Computed values

compound & space group & theory & result \\
\hline
Sr₂ZnSbS₅ & Cmc2₁ & DFT-r2SCAN & nearest-neighbour bond length d(Zn–S) 2.26 angstrom; nearest-neighbour bond length d(Sb–S) 2.51 angstrom; nearest-neighbour bond length d(Sr–S) 2.93 angstrom \\
Ca₂RhAuN & P4/mmm & DFT-r2SCAN & nearest-neighbour bond length d(Rh–N) 1.89 angstrom; nearest-neighbour bond length d(Ca–N) 2.50 angstrom; nearest-neighbour bond length d(Ca–Au) 3.13 angstrom \\
Sc₂CrTeO₈ & Cmmm & DFT-r2SCAN & nearest-neighbour bond length d(Cr–O) 1.84 angstrom; nearest-neighbour bond length d(Te–O) 1.90 angstrom; nearest-neighbour bond length d(Sc–O) 2.06 angstrom \\
La3Ni2Cu3 & Cmcm & DFT-r2SCAN & nearest-neighbour bond length d(Ni–Cu) 2.44 angstrom; nearest-neighbour bond length d(La–Ni) 2.94 angstrom; nearest-neighbour bond length d(La–Cu) 2.98 angstrom \\
Tl₂BaCeCl₈ & Pmmm & r2SCAN+rVV10 & nearest-neighbour bond length d(Ce–Cl) 2.72 angstrom; nearest-neighbour bond length d(Ba–Cl) 3.08 angstrom; nearest-neighbour bond length d(Tl–Cl) 3.08 angstrom \\
LaAu₉Zn₃ & C2/m & DFT-r2SCAN & nearest-neighbour bond length d(Au–Zn) 2.60 angstrom; minimum Zn–Zn interatomic distance 2.67 angstrom; nearest-neighbour bond length d(La–Au) 3.23 angstrom \\
Sr₈PdCu₂ & C2/m & r2SCAN+rVV10 & minimum Cu–Cu interatomic distance 2.43 angstrom; nearest-neighbour bond length d(Sr–Pd) 2.95 angstrom; nearest-neighbour bond length d(Sr–Cu) 3.12 angstrom \\
Dy₄Co₃Ga₁₆ & P4/mmm & DFT-r2SCAN & nearest-neighbour bond length d(Co–Ga) 2.37 angstrom; minimum Ga–Ga interatomic distance 2.53 angstrom; nearest-neighbour bond length d(Dy–Ga) 2.97 angstrom \\
SrAu₂Ge₂ & I4/mmm & DFT-r2SCAN & minimum Ge–Ge interatomic distance 2.51 angstrom; nearest-neighbour bond length d(Au–Ge) 2.64 angstrom; nearest-neighbour bond length d(Sr–Au) 3.45 angstrom \\
Zr₄RhC₂ & Cmcm & DFT-r2SCAN & nearest-neighbour bond length d(Zr–C) 2.30 angstrom; nearest-neighbour bond length d(Zr–Rh) 2.60 angstrom \\
Ti4NbFe & C2/m & DFT-r2SCAN & nearest-neighbour bond length d(Ti–Fe) 2.46 angstrom; nearest-neighbour bond length d(Nb–Fe) 2.77 angstrom \\
KUSiO₅ & C2/c & r2SCAN+U & nearest-neighbour bond length d(Si–O) 1.64 angstrom; nearest-neighbour bond length d(U–O) 2.08 angstrom; nearest-neighbour bond length d(K–O) 2.53 angstrom \\